First-principles data

In-substituted Pd3Ga7 (6 of 14 Ga sites) was studied in r2SCAN, where its relative volume of formation equals -6.16 %, its formation energy relative to the pure elements equals -0.424 eV/atom and its formation energy relative to competing phases equals 0.016 eV/atom. Within PET-OMAD-S (machine-learned potential), AlN (R3m) is found to have a standard entropy at 298.15 K of 20.68 J/(mol K). In the lab, AlN (P63mc) shows a standard entropy of 20.17 J/(mol K) (298.15 K). Ca2Mg2GeSi (P-6m2, hexagonal) was studied in r2SCAN, where its energy above hull (E_hull) equals 96 meV per atom, its cohesive energy E_c equals 3.18 eV atom⁻¹, its DOS at the Fermi level equals 0.10 per eV per atom, its bare linear specific-heat coefficient γ_b equals 1.44 mJ/(mol K²) and its density equals 2.75 g/cm³. CuI3 (P-1, triclinic) was studied in r2SCAN+rVV10, where its cohesive energy E_c equals 2.21 eV atom⁻¹, its DOS at the Fermi level equals 0.12 per eV per atom, its bare linear specific-heat coefficient γ_b equals 1.12 mJ/(mol K²), its density equals 5.45 g/cm³ and its formation enthalpy with spin-orbit coupling equals -0.086 eV atom⁻¹. Within r2SCAN+rVV10, AuAlTe (C2/m, monoclinic) is found to have a C_V at 50 K of 30.9 J/(mol K), a C_V at 100 K of 50.1 J/(mol K), a C_V at 200 K of 65.4 J/(mol K), a C_V at 298 K of 69.9 J/(mol K), a C_V at 600 K of 73.5 J/(mol K) and a C_V at 1000 K of 74.4 J/(mol K). NbWSe4 (P-6m2) was studied in r2SCAN+rVV10, where its energy above hull (E_hull) equals 18 meV per atom, its cohesive energy E_c equals 5.12 eV atom⁻¹, its DOS at the Fermi level equals 0.13 per eV per atom, its bare linear specific-heat coefficient γ_b equals 1.92 mJ/(mol K²), its density equals 7.62 g/cm³ and its formation enthalpy with spin-orbit coupling equals -0.782 eV atom⁻¹. Within r2SCAN, Na2Ge2S5 (Cmcm, orthorhombic) is found to have a C_V at 50 K of 69.3 J/(mol K), a C_V at 100 K of 128.7 J/(mol K), a C_V at 200 K of 182.7 J/(mol K), a C_V at 298 K of 202.5 J/(mol K), a C_V at 600 K of 218.7 J/(mol K) and a C_V at 1000 K of 222.3 J/(mol K). Within r2SCAN, Y2NiCu3Al4 (P-4m2) is found to have an energy above hull (E_hull) of 62 meV per atom, a cohesive energy E_c of 4.37 eV atom⁻¹, a DOS at the Fermi level of 0.52 per eV per atom, a bare linear specific-heat coefficient γ_b of 12.3 mJ/(mol K²) and a density of 5.26 g/cm³. Within r2SCAN+rVV10, Na3YbAt6 (C2, monoclinic) is found to have a DOS at the Fermi level of 0.41 per eV per atom, a bare linear specific-heat coefficient γ_b of 9.6 mJ/(mol K²), a density of 6.29 g/cm³, a formation enthalpy with spin-orbit coupling of -1.101 eV atom⁻¹ and a D(E_F) with spin-orbit interaction of 0.66 per eV per atom. Ti4GeB4N (R3m, rhombohedral) (element: Ge) was studied in a learned potential, harmonic, on a structure that the potential relaxed and DFT didn't, where its MLIP ratio of the top to the bottom of the first phonon gap (1 if gapless) equals 1.24, its ZPE (MLIP) equals 85.4 meV per atom, its vibrational entropy at 298 K from a machine-learning potential equals 138 J/(mol K), its Ge-projected average phonon frequency ⟨ω⟩ (ML potential) equals 161 cm⁻¹ and its rms displacement of Ge along one axis at 298 K from a machine-learned potential equals 0.075 Å. Ca2IrPdN (P4/mmm, tetragonal) was studied in r2SCAN, where its energy above hull (E_hull) equals 47 meV per atom, its cohesive energy E_c equals 4.75 eV atom⁻¹, its DOS at the Fermi level equals 0.32 per eV per atom, its bare linear specific-heat coefficient γ_b equals 3.75 mJ/(mol K²), its density equals 7.01 g/cm³ and its formation enthalpy with spin-orbit coupling equals -0.704 eV atom⁻¹. Within r2SCAN, Hf4CO (I41md, tetragonal) is found to have an energy above hull (E_hull) of 69 meV per atom, a cohesive energy E_c of 7.27 eV atom⁻¹, a DOS at the Fermi level of 0.29 per eV per atom, a bare linear specific-heat coefficient γ_b of 4.02 mJ/(mol K²), a density of 13.04 g/cm³ and a formation enthalpy with spin-orbit coupling of -1.289 eV atom⁻¹. Within r2SCAN, distrontium rhodate (Sr2RhO4) (I41/acd, tetragonal) is found to have a S_vib at 50 K of 14.0 J/(mol K), a S_vib at 100 K of 48.3 J/(mol K), a S_vib at 200 K of 116.9 J/(mol K), a S_vib at 298 K of 170.8 J/(mol K), a S_vib at 600 K of 281.4 J/(mol K) and a S_vib at 1000 K of 368.2 J/(mol K). Nb5AlC2 (P-6m2, hexagonal) was studied in PBEsol+DMFT, where its coefficient of the T-linear term in the electronic heat capacity equals 12.160 mJ/(mol K²). TaGa2 (I41/amd, tetragonal) was studied in r2SCAN, where its energy above hull (E_hull) equals 83 meV per atom, its cohesive energy E_c equals 4.72 eV atom⁻¹, its DOS at the Fermi level equals 0.25 per eV per atom, its bare linear specific-heat coefficient γ_b equals 1.80 mJ/(mol K²), its density equals 11.11 g/cm³ and its formation enthalpy with spin-orbit coupling equals -0.168 eV atom⁻¹. Within r2SCAN, ScMg5Pd4 (P4/mmm, tetragonal) is found to have an energy above hull (E_hull) of 77 meV per atom, a cohesive energy E_c of 3.47 eV atom⁻¹, a DOS at the Fermi level of 0.44 per eV per atom, a bare linear specific-heat coefficient γ_b of 10.4 mJ/(mol K²) and a density of 5.72 g/cm³.